r2SCAN+U gives Cs₂Co₃F₈ (C2/m) a convex hull distance ΔE_hull of 44 meV atom⁻¹ and a volumetric mass density of 4.27 g/cm^3.